Calculated properties

crystal  symmetry  functional  theoretical band gap [eV]
ScZn2Si  P4/mmm  r²SCAN  0.00